Q: What does PET-MAD-S 1.6 (machine-learned potential) give for Li2AuGe in F-43m, #216?
A: The cell volume V is 235.5 Å³ and the number of formula units Z is 4.

Q: What does SevenNet-l3i5 (machine-learned potential) give for VWC in P3m1, #156?
A: The cell volume V is 35.84 Å³ and the number of formula units Z is 1.

Q: What does r²SCAN give for Pt4ZnGa4Si3 in R3m, #160?
A: The cell volume V (hexagonal axes, Z = 3) is 601.9 Å³.

Task: estimate the PET-OMAD-S (machine-learned potential) result for V3Al in P6_3/mmc, #194.
Answer: cell volume V (Z = 2) 108.8 Å³

Q: What does r²SCAN give for HgBe4S5 in I-4m2, #119?
A: The cell volume V is 326.8 Å³ and the number of formula units Z is 2.

Q: What does r2SCAN+rVV10 give for K3Pr3US8 in R-3m, #166?
A: The cell volume V (hexagonal axes) is 1326 Å³ and the number of atoms in the cell is 45.

Task: estimate the r2SCAN+SOC result for Sc3AuGa2AlGe2 in Amm2, #38.
Answer: cell volume V (Z = 2) 322.2 Å³ and volume per atom 17.90 Å³

Task: estimate the rigid-ion Morse (force field) result for orthorhombic SrSnO3 in Pnma, #62.
Answer: cell volume V (Z = 4) 267.3 Å³ and volume per atom 13.36 Å³